{"compound": "monoclinic CdMn₂O₃", "space_group": "Cc, No. 9", "system": "start: HSE06", "method": "spin-polarised G0W0 from HSE06 (with PBE+U's spin-orbit coupling added)", "band gap by G0W0 from HSE06 with spin-orbit coupling [eV]": 1.81, "splitting of the conduction edge between the spins by G0W0 from HSE06 with spin-orbit coupling [eV]": 0.00, "margin from the conduction edge up to the lowest empty d level by G0W0 from HSE06 with spin-orbit coupling [eV]": 4.78}
{"compound": "Ag3Co2F7", "space_group": "P1", "system": "start: HSE06", "method": "spin-polarised G0W0 from HSE06 (with PBEsol+U's spin-orbit coupling added)", "band gap by G0W0 from HSE06 with spin-orbit coupling [eV]": 3.83, "splitting of the conduction edge between the spins by G0W0 from HSE06 with spin-orbit coupling [eV]": 0.00, "margin from the conduction edge up to the lowest empty d level by G0W0 from HSE06 with spin-orbit coupling [eV]": 3.03}